formula & symmetry & system & theory & remark & result \\
\hline
wurtzite AlN & P63mc & C on N's site next to Sc on Al's site & r²SCAN & C_N–Sc_Al(+4) may not be converged & trap level E$_t$ − E$_v$ (4+/3+) -0.26 eV \\
La4GePTe2 & P2/m & Br substituting for P, 1 in 4 & HSE & - & energy of substitution 0.40 eV \\
Bi$_2$LaLi$_3$ & P$\bar{3}$m1 & - & r²SCAN & - & hydrostatic pressure coefficient of the energy gap -45.9 meV/GPa; calculated hydrostatic deformation potential of the gap (dE_g/dlnV) 1.79 eV; calculated volume deformation potential of the minimum direct band gap 1.47 eV; B 39.1 GPa \\
InZnNaF$_4$ & P2$_1$/m & - & r²SCAN & - & electron occupation of the 3d subshell per zinc atom 9.9; centre of gravity of the occupied Zn 3d states with respect to the top of the valence band -4.88 eV; electron occupation of the 5s subshell per indium atom 1.2; centre of gravity of the occupied In 5s states with respect to the top of the valence band -2.57 eV; electron occupation of the 5p subshell per indium atom 1.0; centre of gravity of the occupied In 5p states with respect to the top of the valence band -2.53 eV \\
Y2Mn3Ga & R-3m & (21-31) surface & r²SCAN & - & surface energy σ 1.45 J m-2 \\
Mg6NiPtPd4 & I4/mmm & +0.8% uniaxial strain along [001] & GGA-PBEsol & - & lowest optical-branch frequency at the BZ center (negative for an imaginary mode) 82.19 1/cm \\
Fe$_4$Zr$_3$Hf & P4/mmm & - & r²SCAN & - & mean ε2 over 800–2500 nm (interband only, no Drude term) 38 \\
Fe$_2$BiCl$_8$ & C2/m & - & r2SCAN+U+rVV10 & - & net spin moment 0.00 μB/atom \\
CdAg$_2$SiSe$_3$S & Cm & - & r²SCAN & - & refractive index for light polarized at θ = 70° from z and φ = 180° from x 2.573; refractive index n$_b$ (E ∥ b) 2.630; refractive index for light polarized at θ = 20° from z and φ = 0° from x 2.643 \\
K$_8$CsBr(10$\bar{1}$7) surface & R3m & - & r2SCAN+rVV10 & - & surface energy σ 0.14 J m-2 \\
Hf$_3$Te$_2$(001)/ZrSi$_2$(010) & - & - & r2SCAN+rVV10 & - & ideal work of separation (W$_{sep}$) 1.84 J m-2; closest atomic contact across the interface 2.95 Å; V$_{CPD}$ 0.787 eV \\
Sr8AgIn2 & C2/m & - & r²SCAN & - & G-modulus 11.0 GPa; Young's modulus E 27.6 GPa; lateral contraction ratio ν 0.25; mass per unit volume 3.85 g/cc; B 18.1 GPa; universal anisotropic index 0.93 \\